Computed values

Formula; Symmetry; Functional; Result
copper zirconium tin sulfide CuZrSnS₄; Imma; r2SCAN; ρ × λ (worst axis) 46.8 ×10⁻¹⁶ Ω m²
YCo₆Sn₆ intermetallic; P6/mmm; r2SCAN; ρ × λ (worst axis) 25.6 ×10⁻¹⁶ Ω m²
MgNiIn₃ intermetallic; P2₁/m; r2SCAN; ρ × λ (worst axis) 20.7 ×10⁻¹⁶ Ω m²
SrNi2IrGa4; R-3m; r2SCAN; ρ × λ (worst axis) 44.4 ×10⁻¹⁶ Ω m²
NiPt₆Zn₅ intermetallic; Immm; r2SCAN; ρ × λ (worst axis) 31.1 ×10⁻¹⁶ Ω m²
Mg₂Pt₂Zn intermetallic; Immm; r2SCAN; ρ × λ (worst axis) 17.3 ×10⁻¹⁶ Ω m²
W₂Ir₉Pt intermetallic; P4/mmm; r2SCAN; ρ × λ (worst axis) 19.6 ×10⁻¹⁶ Ω m²
Ca₅Pt₂ intermetallic; C2/c; r2SCAN; ρ × λ (worst axis) 40.0 ×10⁻¹⁶ Ω m²
calcium scandium hafnium phosphide Ca₃ScHf₂P₆; C2/m; r2SCAN; ρ × λ (worst axis) 63.9 ×10⁻¹⁶ Ω m²
Au₃Bi intermetallic; Pmmn; r2SCAN; ρ × λ (worst axis) 15.7 ×10⁻¹⁶ Ω m²
Mn₂Co₂NiIrAl₂; P4̄m2; r2SCAN; "ρ × λ (worst axis) 23.3 ×10⁻¹⁶ Ω m²; spin polarization of the current 89 %"
TaIr intermetallic; Pmma; r2SCAN; ρ × λ (worst axis) 13.0 ×10⁻¹⁶ Ω m²
YAuGa intermetallic; Pnma; r2SCAN; ρ × λ (worst axis) 24.3 ×10⁻¹⁶ Ω m²
NiAuIn₂ intermetallic; Imm2; r2SCAN; ρ × λ (worst axis) 12.1 ×10⁻¹⁶ Ω m²
nickel aluminum silicide Ni₂Al₂Si; P3̄m1; r2SCAN; ρ × λ (worst axis) 28.2 ×10⁻¹⁶ Ω m²
Sc₆MgBi₂ intermetallic; P6̄2m; r2SCAN; ρ × λ (worst axis) 40.1 ×10⁻¹⁶ Ω m²
barium aluminum tin oxide Ba₃AlSn₂O₉; P3̄m1; r2SCAN; "ρ × λ (worst axis) 61.0 ×10⁻¹⁶ Ω m²; spin polarization of the current -99 %"
Ag₆AuIn intermetallic; P4/mmm; r2SCAN; ρ × λ (worst axis) 11.2 ×10⁻¹⁶ Ω m²
barium rhodium boride Ba₃Rh₈B₆; Fmmm; r2SCAN; ρ × λ (worst axis) 31.4 ×10⁻¹⁶ Ω m²
titanium niobium gallium nitride Ti₃NbGa₂N₂; P3m1; r2SCAN; ρ × λ (worst axis) 28.7 ×10⁻¹⁶ Ω m²
Ca₅MgNi₄ intermetallic; C2/m; r2SCAN; ρ × λ (worst axis) 29.7 ×10⁻¹⁶ Ω m²
Pu₂RhCu₃ intermetallic; R3̄m; r2SCAN; ρ × λ (worst axis) 26.3 ×10⁻¹⁶ Ω m²
strontium nickel arsenide SrNi₃As₂; C2/m; r2SCAN; ρ × λ (worst axis) 27.7 ×10⁻¹⁶ Ω m²
Sc₂Pd₄Au₃ intermetallic; C2/m; r2SCAN; ρ × λ (worst axis) 22.4 ×10⁻¹⁶ Ω m²
SnTe2Se; Cmcm; r2SCAN+rVV10; ρ × λ (worst axis) 124 ×10⁻¹⁶ Ω m²
DyPd2Ge2; I4/mmm; r2SCAN; ρ × λ (worst axis) 15.2 ×10⁻¹⁶ Ω m²
manganese iron iridium phosphide Mn₂FeIrP₂; Pmc2₁; r2SCAN; ρ × λ (worst axis) 211 ×10⁻¹⁶ Ω m²
CaCoC; P21/c; r2SCAN; ρ × λ (worst axis) 456 ×10⁻¹⁶ Ω m²
NbTeSe; R3m; r2SCAN+rVV10; "ρ × λ (worst axis) 653 ×10⁻¹⁶ Ω m²; spin polarization of the current -3 %"
Zr6IrSe2; P-62m; r2SCAN; ρ × λ (worst axis) 51.5 ×10⁻¹⁶ Ω m²
La₆GaSn₂ intermetallic; P6̄2m; r2SCAN; "ρ × λ (worst axis) 66.5 ×10⁻¹⁶ Ω m²; spin polarization of the current 95 %"
ZrAuIn2; P4/mmm; r2SCAN; ρ × λ (worst axis) 18.3 ×10⁻¹⁶ Ω m²